Computed values

DFT-r2SCAN run on BaSc₂Ni₉ (R3̄m) finished: shear modulus G = 50.2 GPa, modulus of elasticity in tension = 134 GPa, Poisson's ratio = 0.33, density = 7.51 g/cc, modulus of hydrostatic compression = 132 GPa, universal elastic anisotropy index = 0.44
r2SCAN+rVV10 run on Sc₄SeS₂ (R3̄m) finished: shear modulus G = 48 GPa, modulus of elasticity in tension = 122 GPa
DFT-r2SCAN run on PdAl₄Ge (I4₁/amd) finished: shear modulus G = 42.1 GPa, modulus of elasticity in tension = 110 GPa, Poisson's ratio = 0.31, density = 4.46 g/cc, modulus of hydrostatic compression = 95.4 GPa, universal elastic anisotropy index = 1.0
r2SCAN+D4 run on CuGaAlO₃(OH) (Pmn2₁) finished: shear modulus G = 68 GPa, modulus of elasticity in tension = 177 GPa
r2SCAN+rVV10 run on La₂NiP (Cmcm) finished: shear modulus G = 28.2 GPa, modulus of elasticity in tension = 72.9 GPa, Poisson's ratio = 0.29, density = 5.86 g/cc, modulus of hydrostatic compression = 57.3 GPa, universal elastic anisotropy index = 1.1
r2SCAN+U run on V₂O₃F₃ (P1) finished: shear modulus G = 48.4 GPa, modulus of elasticity in tension = 98.0 GPa, Poisson's ratio = 0.01, density = 3.48 g/cc, modulus of hydrostatic compression = 26.8 GPa, universal elastic anisotropy index = 1.8
r2SCAN+rVV10 run on GaTeF (Pnnm) finished: shear modulus G = 16.6 GPa, modulus of elasticity in tension = 41.6 GPa, Poisson's ratio = 0.25, density = 5.23 g/cc, modulus of hydrostatic compression = 25.8 GPa, universal elastic anisotropy index = 1.1
r2SCAN+rVV10 run on YHSe (P-6m2) finished: shear modulus G = 70 GPa, modulus of elasticity in tension = 166 GPa
DFT-r2SCAN run on CaRuIrSi₂ (I4̄m2) finished: shear modulus G = 85.2 GPa, modulus of elasticity in tension = 212 GPa, Poisson's ratio = 0.24, density = 7.71 g/cc, modulus of hydrostatic compression = 135 GPa, universal elastic anisotropy index = 0.35
DFT-r2SCAN run on Ca7MgZn2 (I4/mmm) finished: shear modulus G = 11.0 GPa, modulus of elasticity in tension = 28.5 GPa, Poisson's ratio = 0.30, density = 2.12 g/cc, modulus of hydrostatic compression = 23.3 GPa, universal elastic anisotropy index = 2.1
DFT-PBEsol run on Sc₃Co₂Ge₃ (Cmcm) finished: shear modulus G = 59 GPa, modulus of elasticity in tension = 153 GPa
r2SCAN+rVV10 run on Na2Mg2OS2 (I4/mmm) finished: shear modulus G = 42 GPa, modulus of elasticity in tension = 103 GPa
DFT-r2SCAN run on BaZnB₂O₅ (C2) finished: shear modulus G = 24.9 GPa, modulus of elasticity in tension = 65.8 GPa, Poisson's ratio = 0.32, density = 4.27 g/cc, modulus of hydrostatic compression = 55.0 GPa, universal elastic anisotropy index = 2.7
DFT-r2SCAN run on Hf2V3P2 (C2/m) finished: shear modulus G = 108 GPa, modulus of elasticity in tension = 270 GPa, Poisson's ratio = 0.25, density = 9.02 g/cc, modulus of hydrostatic compression = 178 GPa, universal elastic anisotropy index = 0.22
DFT-r2SCAN run on Pd₂ZrO₆ (P3̄1m) finished: shear modulus G = 92.9 GPa, modulus of elasticity in tension = 244 GPa, Poisson's ratio = 0.31, density = 6.53 g/cc, modulus of hydrostatic compression = 212 GPa, universal elastic anisotropy index = 0.77
DFT-r2SCAN run on InZr₂N₂ (P4/nmm) finished: shear modulus G = 51.1 GPa, modulus of elasticity in tension = 135 GPa
DFT-r2SCAN run on ScMgGa₂ (P4/mmm) finished: shear modulus G = 60.8 GPa, modulus of elasticity in tension = 143 GPa, Poisson's ratio = 0.18, density = 4.83 g/cc, modulus of hydrostatic compression = 73.9 GPa, universal elastic anisotropy index = 0.08
DFT-r2SCAN run on LaNi₄Zn (Cmmm) finished: shear modulus G = 55.0 GPa, modulus of elasticity in tension = 145 GPa, Poisson's ratio = 0.32, density = 8.39 g/cc, modulus of hydrostatic compression = 133 GPa, universal elastic anisotropy index = 0.48
DFT-r2SCAN run on Fe5Co6Si (Immm) finished: shear modulus G = 120 GPa, modulus of elasticity in tension = 300 GPa
r2SCAN+U run on Co₂ScSnO₆ (R3) finished: shear modulus G = 81.7 GPa, modulus of elasticity in tension = 214 GPa, Poisson's ratio = 0.31, density = 5.85 g/cc, modulus of hydrostatic compression = 184 GPa, universal elastic anisotropy index = 0.06
DFT-r2SCAN run on KNaLaNbO₅ (P4/nmm) finished: shear modulus G = 38.0 GPa, modulus of elasticity in tension = 98.3 GPa, Poisson's ratio = 0.29, density = 4.47 g/cc, modulus of hydrostatic compression = 77.7 GPa, universal elastic anisotropy index = 0.62
r2SCAN+U run on CaTaWO₆ (P4₂nm) finished: shear modulus G = 80.5 GPa, modulus of elasticity in tension = 211 GPa, Poisson's ratio = 0.31, density = 7.40 g/cc, modulus of hydrostatic compression = 186 GPa, universal elastic anisotropy index = 1.4
r2SCAN+rVV10 run on La₅GaTe₄ (I4/m) finished: shear modulus G = 30 GPa, modulus of elasticity in tension = 77 GPa
r2SCAN+rVV10 run on NiTiF₈ (C2) finished: shear modulus G = 20 GPa, modulus of elasticity in tension = 52 GPa